First-principles data

With r2SCAN+rVV10, we obtain for BeP2 [C2/c] a unit cell volume of 753.1 Å³, a number of atoms in the cell of 48 and a volume per atom of 15.69 Å³. With r²SCAN, we obtain for CGe4Si [P3m1] a conventional cell volume (6 atoms) of 112.5 Å³. Calculations on ScAgGe [P-62m] with r2SCAN+SOC yield a conventional cell volume (9 atoms) of 165.3 Å³. With GGA-PBEsol, we obtain for KBa2BiO5 [Immm] a volume of the conventional unit cell (18 atoms) of 333.8 Å³. With r2SCAN+SOC, we obtain for CaHfCu4Al2 [P-6m2] a cell volume V of 131.7 Å³ and a number of atoms in the cell of 8. With r2SCAN+rVV10, we obtain for KHBr3 [P21/c] a unit cell volume (Z = 4) of 582.6 Å³. With r2SCAN+rVV10, we obtain for NbSiSe3 [R-3] a unit cell volume (hexagonal axes, 30 atoms) of 692.4 Å³. With r2SCAN+rVV10, we obtain for Sr7Tl6Br2 [Fm-3m] a volume of the conventional unit cell (Z = 4) of 2123 Å³ and a volume per atom of 35.39 Å³.